{"formula": "AlB2P2N", "sg": "P3m1", "xc": "r2SCAN", "unit-cell volume (Z = 1) [Å³]": 67.46}
{"formula": "trigonal HfP2O6Cl2", "sg": "P-3m1", "xc": "SCAN+rVV10", "unit-cell volume (11 atoms) [Å³]": 169.1}
{"formula": "Tm2Co6Ga3", "sg": "R-3c", "xc": "PBE", "unit-cell volume (hexagonal axes, Z = 6) [Å³]": 988.0}
{"formula": "tetragonal Co2ZnF6", "sg": "P4_2/mnm", "xc": "r2SCAN+U", "unit-cell volume (Z = 2) [Å³]": 209.5}
{"formula": "tetragonal NiCu5", "sg": "P4/mmm", "xc": "HSE06", "unit-cell volume (6 atoms) [Å³]": 70.02}
{"formula": "Ti3WN4", "sg": "Pm-3m", "xc": "r2SCAN", "unit-cell volume (Z = 1) [Å³]": 76.96}
{"formula": "tetragonal AuPd6Fe", "sg": "P4/mmm", "xc": "PBE", "unit-cell volume [Å³]": 122.4, "number of formula units Z": 1}
{"formula": "Mn3HgS3Te", "sg": "Pmm2", "xc": "SevenNet-0 (machine-learned potential)", "remark": "not the ground state", "unit-cell volume (8 atoms) [Å³]": 204.3, "volume per atom [Å³]": 25.54}